DFT results

We ran r²SCAN on ilmenite-type ZnSnO3 (R-3) and found that its net spin moment is 0.00 Bohr magnetons per atom.
We ran r²SCAN with spin–orbit coupling on CrNb3B7 (Cmcm) and found that its magneto-crystalline anisotropy energy density K_MCA is 0.012 MJ/m³ and its spin magnetization is 0.13 T.
When Sr2MgPt3Ga4 (P-4m2) is calculated with r²SCAN, the (ρλ)_max (worst transport axis) is 29.6 ×10⁻¹⁶ Ω m².
When P4/mmm TiAl(001) on P6/mmm TaB2(10-11), fit 3 is calculated with r²SCAN+rVV10, the separation work is 4.77 J m-2, the shortest interfacial contact distance is 2.24 Å and the work function of the film minus that of the substrate is 0.0901 eV.
We ran r²SCAN with HSE06 band edges on a Mn-on-Al substitution in ABW-type AlRbSiO4 (growth conditions giving the lowest defect formation energy) and found that its defect formation energy ΔH_D,q (q = +2, E_F = E_V) is -1.98 eV and its defect formation energy ΔH_D,q (q = -1, E_F = E_V) is 4.38 eV.
When C8H6N6O5 (P-1) is calculated with r²SCAN+rVV10, the occupation n_2p per C atom is 2.6, the occupied C 2p band center relative to the valence band maximum is -4.74 eV, the occupation n_1s per H atom is 0.7, the occupied H 1s band center relative to the valence band maximum is -5.31 eV, the occupation n_2p per O atom is 4.3 and the occupied O 2p band center relative to the valence band maximum is -3.01 eV.
We ran r²SCAN+SOC on MgYIr4 (F-43m) and found that its V/N is 17.2 Å³ per atom.
When AlPtMnTi (F-43m) is calculated with r²SCAN, the ion-clamped dielectric constant is 28.1, the phonon contribution to the static permittivity is 16.7, the refractive index n is 5.30, the birefringence magnitude is 0.000, the reflectivity below the band gap is 0.466 and the α_e is 11.7 Å³ per formula unit.
We ran r²SCAN on Pd3La2Si2 (C2/m) and found that its C11 is 145 GPa, its C12 is 83.9 GPa, its C13 is 45.3 GPa, its C22 is 148 GPa, its C23 is 66.4 GPa and its C33 is 190 GPa.
We ran r²SCAN on Co2Si3 (P-3m1) and found that its net spin moment is 0.00 Bohr magnetons per atom.
When CuBGeS4 (I-4) is calculated with PET-MAD-S 1.6 (machine-learned potential), the Voigt–Reuss–Hill shear modulus is 34.50 GPa, the VRH Young's modulus is 87.91 GPa, the elastic stiffness c11 is 95.49 GPa, the elastic stiffness c12 is 34.33 GPa, the elastic stiffness c13 is 58.74 GPa and the elastic stiffness c33 is 96.50 GPa.
We ran r²SCAN on PdSb2O6 (P321) and found that its magnitude of the Pd spin magnetic moment with spin-orbit coupling is 1.23 Bohr magnetons.
When BiCuTeO6 (P2/c) is calculated with r²SCAN, the magnitude of the Cu spin magnetic moment with spin-orbit coupling is 0.61 Bohr magnetons.
When RhLi3H6 (Pnma) is calculated with HSE06, the ion-clamped dielectric constant is 3.86, the refractive index n is 1.97, the birefringence magnitude is 0.092, the reflectivity below the band gap is 0.106 and the α_e is 9.84 Å³ per formula unit.
We ran r²SCAN+rVV10 on glassy La2O3–Nb2O5 (63 mol% La2O3, 37 mol% Nb2O5) (remark: a learned potential made the glass; this method failed its lab check; its conductivities tend to be low) and found that its κ_AF at 300 K is 0.706 W/m·K and its thermal diffusivity at 300 K is 0.325 mm²/s.
We ran r²SCAN+rVV10 on In4AsP3 (P-43m) and found that its gravimetric heat capacity at constant volume (298 K) is 0.291 J/g·K.
When Mg2Zr2Ti (I4/mmm) is calculated with r²SCAN, the root-mean-square Fermi speed ⟨v_F²⟩^(1/2) is 4.05 10⁵ m/s, the a-axis plasma frequency is 3.73 eV, the ω_p (E ∥ b) is 3.73 eV and the c-axis plasma frequency is 2.68 eV.
We ran r²SCAN on NpPaCa2O8 (P2/m) and found that its n-type DOS effective mass is 9.3 m_0, its CB effective density of states at 300 K is 7.1e+20 cm^-3, its energy offset of the second conduction band from the first is 0.44 eV, its hole eff. mass is 2.5 m_0, its hole DOS effective mass is 3.2 m_0 and its effective density of states at the valence band edge at 300 K is 1.4e+20 cm^-3.
We ran GGA-PBEsol on GaAl2N2P (Cm) and found that its V/N is 13.6 Å³ per atom.
We ran r²SCAN on Cu8PdCa3 (R3m) and found that its V/N is 15.7 Å³ per atom.
We ran r²SCAN+D3(BJ)-ATM on a Sn-on-Mg substitution in In8Mg (I4/mmm) (site fraction 1/4) (remark: doubtful) and found that its substitutional energy is 0.27 eV.
We ran r²SCAN+rVV10 on SnMnCs2Te4 (Fddd) and found that its Θ_CW is -29 K.
We ran HSE06 on As2Te2Se (R-3m) and found that its calculated single-layer band gap is 1.20 eV.
When RuCo2Zr6 (Immm) is calculated with r²SCAN, the E_form is -0.24 eV per atom.
When C15H14N3O2Pd (P-1) is calculated with r²SCAN with spin–orbit coupling, the SOC-induced valence-band spin splitting is 0.00 meV, the linear-in-k valence-band spin-splitting parameter is 0.00 eV Å, the CB spin splitting is 0.00 meV and the conduction-band spin-splitting coefficient α is 0.00 eV Å.
When Al4CuPdCa2 (Amm2) is calculated with r²SCAN, the shear modulus μ is 43.5 GPa, the E-modulus is 105 GPa, the ν is 0.21, the density is 3.80 g/cm3, the hydrostatic bulk modulus is 56.1 GPa and the universal anisotropy index A^U is 0.71.
When Co2Cu6Sr5Ba3O24 (Cm) is calculated with r²SCAN, the electronic DOS at the Fermi energy is 0.36 per eV per atom.
We ran r²SCAN on Rh3NdSi2 (P6/mmm) and found that its V/N is 16.3 Å³ per atom.
We ran r²SCAN on AlNa3F7 (P-1) and found that its effective mass of electrons in the [111] direction is 12 m_0.
We ran GGA-PBEsol on InLa4SbSe2 (P2/m) (remark: without LO-TO splitting) and found that its highest phonon wavenumber at q = 0 (without LO–TO splitting) is 159 cm⁻¹.
When Ba2AuSn2 (C2/m) is calculated with r²SCAN, the occupation n_5p per Sn atom is 3.6 and the centre of gravity of the occupied Sn 5p states with respect to the Fermi energy is -1.65 eV.
We ran r²SCAN+rVV10 on YIn11N12 (Cm) (temperature: 300, grain: 20) and found that its phonon thermal conductivity along the c axis at 300 K from r2SCAN Boltzmann transport calculations is 63.05 W/m·K.